Calculated properties

r2SCAN+rVV10 predicts that rhombohedral germanium monophosphide [R-3m, #166] (absolute temperature 300 K) has a lattice thermal conductivity of 45 W/(m K), an isotopically pure κph of 55 W/(m K), a lattice thermal conductivity κL for 100 nm grains of 16 W/(m K), a phonon thermal diffusivity of 27 mm²/s, a CV of 1.66 MJ/(m³ K) and a mode-heat-capacity-weighted average anharmonic linewidth as a percentage of frequency of 0.34.

r2SCAN+rVV10 gives monoclinic La2NI3 [C2/m, #12] (absolute temperature 600 K) a lattice thermal conductivity of 0.84 W/(m K), an isotopically pure κph of 0.84 W/(m K), a lattice thermal conductivity κL for 100 nm grains of 0.75 W/(m K), a phonon thermal diffusivity of 0.69 mm²/s, a CV of 1.21 MJ/(m³ K) and a mode-heat-capacity-weighted average anharmonic linewidth as a percentage of frequency of 7.3.